[LDA] Al₂WTa [Pm]: density of states within about 0.2 eV of the Fermi level = 0.390 states/eV per atom, mean Fermi velocity = 5.379 10⁵ m/s, Drude plasma energy (mean over directions) = 4.736 eV, resistivity times mean free path, ρλ (mean over directions) = 13.46 10⁻¹⁶ Ω m²
[HSE12] Co₄LaCaAs₄ [P4/mmm]: density of states within about 0.2 eV of the Fermi level = 0.227 states/eV per atom, spin polarisation near the Fermi level = 2.74 %, largest spin moment on one atom = 1.958 μB
[TM] Ni₅Au₃ [I4̄m2]: density of states within about 0.2 eV of the Fermi level = 1.260 states/eV per atom, spin polarisation near the Fermi level = -73.09 %, largest spin moment on one atom = 0.581 μB
[HISS] Ir₂FeCr [Pmmm], +3% (001) biaxial strain: density of states within about 0.2 eV of the Fermi level = 0.488 states/eV per atom, spin polarisation near the Fermi level = -2.46 %
[GGA-PBEsol] AlIn₂ [C2/m]: density of states within about 0.2 eV of the Fermi level = 0.441 states/eV per atom
[GGA-PBEsol] Au₃Pd₈, (100)-oriented slab, parent-cubic {510} orientation, thickness of about 8 Å, with replacement of the outermost palladium by nickel: density of states within about 0.2 eV of the Fermi level = 1.459 states/eV per atom, spin polarisation near the Fermi level = -27.55 %, largest spin moment on one atom = 0.911 μB
[HSE] LuBiO2 [R-3m]: density of states within about 0.2 eV of the Fermi level = 0.099 states/eV per atom
[r²SCAN] InPd₆Ta [P4/mmm]: density of states within about 0.2 eV of the Fermi level = 0.138 states/eV per atom
[rVV10] CrSb₃S₈ [R3̄m], 2D slab, 2-layer stack: density of states within about 0.2 eV of the Fermi level = 0.321 states/eV per atom, spin polarisation near the Fermi level = -9.84 %, largest spin moment on one atom = 2.107 μB
[LAK] Al₂Ni₃PdHf₂ [P3m1]: density of states within about 0.2 eV of the Fermi level = 0.542 states/eV per atom
[r²SCAN] TiNaCs₂Cl₆ [Fm3̄m] (remark: doubtful: the average over energy may be far from the value at the Fermi level itself, and can even change the other way): density of states within about 0.2 eV of the Fermi level = 0.769 states/eV per atom
[BEEF-vdW] HgNiPtTi [I4̄m2]: density of states within about 0.2 eV of the Fermi level = 1.022 states/eV per atom, mean Fermi velocity = 1.404 10⁵ m/s
[r²SCAN] Ru₅V [Cmmm]: density of states within about 0.2 eV of the Fermi level = 1.040 states/eV per atom
[GGA-PBEsol] Ga₂BaGe₂(101̄1) surface [P3̄m1], thickness t = 6.7 Å: density of states within about 0.2 eV of the Fermi level = 0.136 states/eV per atom
[N12] SnGePAs [R3m]: density of states within about 0.2 eV of the Fermi level = 0.359 states/eV per atom, mean Fermi velocity = 7.488 10⁵ m/s
[HSE] IrHf₂ [P4/mmm]: density of states within about 0.2 eV of the Fermi level = 0.669 states/eV per atom
[BLYP] Ni5SiP [P4/mmm]: density of states within about 0.2 eV of the Fermi level = 0.634 states/eV per atom
[LDA] TiSnTaS6 [R3], +1.6% biaxial strain in the (0001) plane: density of states within about 0.2 eV of the Fermi level = 0.208 states/eV per atom
[r²SCAN] Ru₅MoSi₄ [P4/mmm] (remark: doubtful): density of states within about 0.2 eV of the Fermi level = 0.229 states/eV per atom
[GGA-PBEsol] Ti₃HfCN₂ [Imm2]: density of states within about 0.2 eV of the Fermi level = 0.698 states/eV per atom, shear modulus (Hill average) = 125.2 GPa, Young's modulus (Hill average) = 317.3 GPa, Poisson's ratio (Hill average) = 0.267, longitudinal speed of sound in a polycrystal = 7.283 km/s, transverse speed of sound in a polycrystal = 4.104 km/s
[LDA] Ru₄NbGe₃ [I4/mmm]: density of states within about 0.2 eV of the Fermi level = 0.863 states/eV per atom
[GGA-PBEsol] AuMgCa₂N [P4/mmm], using the Ca₂MgZnN cell parameters: density of states within about 0.2 eV of the Fermi level = 0.542 states/eV per atom, shear modulus (Hill average) = 34.49 GPa, Young's modulus (Hill average) = 86.69 GPa, elastic constant C11 = 110.5 GPa, elastic constant C12 = 23.07 GPa, elastic constant C13 = 36.97 GPa
[mBEEF] Ca2Mg3Ir [P63/mmc], (10-10) surface, 10.2 Å film: density of states within about 0.2 eV of the Fermi level = 0.630 states/eV per atom
[GGA-PBEsol] VCu [P4/mmm], on the lattice of VNi: density of states within about 0.2 eV of the Fermi level = 1.090 states/eV per atom, mean Fermi velocity = 3.935 10⁵ m/s